r2SCAN gives blue gold (In2Au) a W_adh with Zn(0001) (DFT, r²SCAN) of 0.75 J/m², an interface energy γ_int with the (0001) face of zinc from r²SCAN of 0.27 J/m² and a wetting ratio with the zinc (0001) surface calculated using the r²SCAN meta-GGA of 0.968.